First-principles data

rhombohedral Fe2O3(0001)/trigonal AlPO4(0001) stack
functional: r2SCAN+rVV10 with HSE06 band edges
hole barrier from Fe2O3 into AlPO4: 1.70 eV
electron barrier from AlPO4 into Fe2O3: -2.70 eV

BiSb3S3Te3 (Pm), isolated sheet, 1 ML
functional: r2SCAN+D3(BJ)
theoretical bandgap: 1.00 eV